Simulation summary

When unstrained SiC (2H, P63mc) is measured, the band gap is 3.3 eV (indirect). DFT (PBE) predicts that 2H-SiC (P63mc) (-1% biaxial strain in the (10-10) plane) has a calculated E_gap of 2.3 eV. r2SCAN meta-GGA predicts that Ga2Ni5Lu12 (Imm2) has a formation enthalpy of -0.4 eV atom⁻¹. PBEsol+DMFT at 600 K with a fixed double counting predicts that BiCo2Te (P-6m2) (double counting: fixed, kelvin: 600) has a magnetic-ion PDOS normalized to the total DOS at the poorer DMFT gap edge (0 when the gap is absent or determined by a wide band) of 0.0 %. r2SCAN meta-GGA gives the (101) face of YB2C2 (P4/mbm) a specific surface energy of 1.9 J/m². DFT (PBE) predicts that AlCmO3 (R-3c) (compare: elements) has a PBE-optimized volume of 10.83 Å^3/atom, a ΔEf (PBE) of -3.104 eV atom⁻¹ and a max. atomic moment μ_max (PBE) of 6.35 μ_B. r2SCAN+D4 predicts that N2BrCl (Imma) has a density ρ of 2.04 g/cm^3 and an energy relative to competing phases of 24 meV atom⁻¹. r2SCAN, from the Fermi surface gives Sc3P (Pnma) an average Drude plasma frequency of 1.13 eV. r2SCAN meta-GGA predicts that Zr2ScSi2 (P4/mbm) has a maximum local moment m_max of 0.18 μ_B, a magnetization of 0.10 T, an absolute spin polarisation at the Fermi level of 13 % and an energy gain of the FM state over the most stable alternative spin configuration of 7 meV per magnetic atom. r2SCAN meta-GGA gives B2 rhodium aluminide (Pm-3m) a density of states N(E) averaged over approximately EF ± 0.2 eV of 0.242 states/eV per atom, a mean Fermi velocity ⟨vF⟩ of 6.148 10⁵ m/s, a polarization-averaged intraband plasma energy of 4.986 eV and a direction-averaged ρλ of 17.34 10⁻¹⁶ Ω m². derived from perturbation theory for the dielectric response (r2SCAN) predicts that YSeBr (Pmmn) has a birefringence in the layer plane of 0.104. r2SCAN meta-GGA predicts that La2NSeF (I-4m2) has a magnetic moment of 0.0 μB per atom. PET-MAD-S 1.6+D3(BJ) (machine-learned potential) gives a sheet of W2S3Se (Pm) (1 layer) a cleaving energy of 0.5 J/m². DFT (PBE) predicts that AlZn2Si2N5 (P2_1) has a calculated min. direct gap of 3.35 eV. r2SCAN meta-GGA predicts that ZnMgO2 (P3m1) (+4.5% uniaxial strain along [0001]) has a V/N of 12 Å^3/atom. DFT (PBEsol) predicts that Na2Ag3Cl5 (C2/m) (-1% biaxial strain in the (100) plane) has a total energy per atom referenced to zero strain of 0.591 meV atom⁻¹ and an average in-plane stress (tensile positive) of -0.457 GPa. r2SCAN+rVV10 gives GaKGe2S6 (P1) a density ρ of 3.15 g/cm^3, an energy relative to competing phases of -18 meV atom⁻¹ and a cohesive energy Ec of 3.83 eV atom⁻¹.